Simulation summary

Task: estimate the r2SCAN with HSE06 band edges result for an AuPb2/β-Ga2O3 (100) Schottky contact (remark: this method failed its lab check).
Answer: hole barrier 3.94 eV

Q: What does r2SCAN with HSE06 band edges give for crystalline Os on amorphous HfO2 with 4.5 O/nm² between them (remark: a learned potential made the glass; doubtful)?
A: The hole barrier is 2.865 eV.

Task: estimate the r2SCAN with HSE06 band edges result for crystalline W3Zn on amorphous HfSiO4 with 2 O/nm² between them (remark: a learned potential made the glass; doubtful).
Answer: hole barrier 4.192 eV

Q: What does r2SCAN with HSE06 band edges give for Zr3Cu on amorphous SiO2 (remark: a learned potential made the glass; doubtful)?
A: The hole barrier is 5.71 eV.